Calculated properties

## Ti4Al2C3 (P-3m1)
r2SCAN results
cell volume V: 114.3 Å³
number of formula units Z: 1